Computed values

Sr2Ti6O11N2 in Cm by DFT (r2SCAN) → electron mass (along b) 1.0 m_e, electron mass (at 11° from [101]) 3.3 m_e, electron mass (at 16° from [10−1]) 12 m_e
YCuZn2 in Cmcm by DFT (r2SCAN) → volume 17.2 Å³/atom
AgAuSn4Bi6 in P1 by DFT (LDA) (remark: doubtful: it includes the strain energy of another functional's geometry) → formation energy 0.17 eV/atom
W2SeS3 in Pm by r2SCAN+rVV10 and r2SCAN → elastic constant (C46) -3.7 GPa
cobalt diphosphide in P21/c, substitutional C on the P site (C_P), at (0.16, 0.13, 0.82), Wyckoff 4e, for the growth condition that minimizes the defect's E_f by r2SCAN with HSE06 band edges (remark: further charges may be stable) → formation energy with Fermi level in mid gap 3.02 eV
Ca2Ag2F7 in C2/m by r2SCAN + SOC → orbital moments (spins along [1 0 −0.44], Ag) 0.008 μB, orbital moments (spins along b, Ag) 0.085 μB
In5GaS8 in I-4, -2% uniaxial strain along [110] by DFT (r2SCAN) (remark: doubtful: the cell's symmetry or starting geometry may have kept it from a lower structure) → lowest optical phonon at the zone centre (negative if imaginary) 25.15 cm⁻¹
Rb3NbO4 in I-42m, (100) biaxial strain, ε_∥ = +4.5%, ε_⊥ = 0 by DD-r2SCANH → calculated band gap 6.57 eV
Sc5Rh6Zn in Immm by DFT (r2SCAN) → resistivity times mean free path along worst axis 21.1 ×10⁻¹⁶ Ω m²
Cu2BeSnS4 in I-42m, Cu-on-Be antisite (Cu_Be) by r2SCAN with HSE06 band edges → transition level above valence band (0/-1) 0.76 eV, transition level below conduction band (0/-1) 0.39 eV
Zr4Ti2Ga3N3 in C2/c by DFT (r2SCAN) → formation energy -1.28 eV/atom
RuP2O7(011) surface in P-1, top layer a half layer of O, then P, a half layer of O and 2 O, from the bulk band edges by DFT (r2SCAN) → surface electron affinity 7.49 eV
melilite-type barium magnesium disilicate, at T = 300 K by DFT (r2SCAN) → cubic forces at classical thermal displacements percent of harmonic 14, four phonon percent of heat carrying phonons scattering 5, tunnelling percent of conductivity 11
SrAg4In6 in P-6m2 by DFT (r2SCAN) → resistivity times mean free path along worst axis 19.8 ×10⁻¹⁶ Ω m²
Ni5SbAs in P4/mmm by DFT (r2SCAN) → quadrupole coupling size (As) 42.4 MHz, highest NQR line (As) 21.2 MHz
Nb2SiTe4 in P21/c, temperature: 600, bands: hse06, carriers: electrons, doping: 19 by AMSET without the carriers' screening of phonons (r2SCAN's bands fitted to HSE06's, with spin-orbit coupling) → Seebeck coefficient with 10¹⁹ electrons per cm³ at 600 K by AMSET -342 μV/K, peak power factor with electrons at 600 K by AMSET 47.7 μW/(cm K²), peak power factor with electrons at 600 K by AMSET along the best axis 94.8 μW/(cm K²), ratio of the best axis's peak power factor with electrons at 600 K by AMSET to the worst axis's at that doping 33.2, peak figure of merit with electrons at 600 K for an assumed lattice 1.55
wurtzite GaN in P63mc, Cd on Ga's site next to Ge on Ga's site by DFT (r2SCAN) → lowest energy found relative to the nearest pair (charge 0, 4.5 Å apart) 0.20 eV
ThBC in P4122 by DFT (r2SCAN) → reflectance (450 nm) 32 %, reflectance (550 nm) 37 %, reflectance (633 nm) 44 %, reflectance (650 nm) 44 %
ScZrRuIr in F-43m by r2SCAN+SOC → formation energy -0.93 eV/atom
Cr2B3 in Cmcm by DFT (r2SCAN) → permittivity at 633 nm (ε1) -0.31, permittivity at 633 nm (ε2) 23
SrRh2Si in Pmmn by DFT (r2SCAN) → resistivity times mean free path along worst axis 49.8 ×10⁻¹⁶ Ω m²
Eu2BN2Br in R-3m by r2SCAN shifted to the HSE06 gap → calculated onset above band gap 0.16 eV, onset of direct absorption at 10 per μm 2.68 eV, direct absorption at 589 nm 1.2 per μm, efficiency of an ideal solar cell 0.5 μm thick by direct absorption 20.8 %
Be2SeS in P-4m2 by hybrid DFT (HSE06) → lattice thermal conductivity along a at 300 K by the Boltzmann equation in HSE06 92.93 W/(m K), lattice thermal conductivity along b at 300 K by the Boltzmann equation in HSE06 92.93 W/(m K), lattice thermal conductivity along c at 300 K by the Boltzmann equation in HSE06 66.79 W/(m K), free path beyond which half of the heat is carried at 300 K by the Boltzmann equation in HSE06 223.6 nm, mean lattice thermal conductivity with one isotope of each element at 300 K by the Boltzmann equation in HSE06 112.93 W/(m K), share of the heat-carrying phonons' scattering that is by four-phonon collisions at 300 K by the Boltzmann equation in HSE06 4.5 %
Zr2WSi2 in P4/mbm by HSE12 → density of states within about 0.2 eV of the Fermi level 0.231 states/eV per atom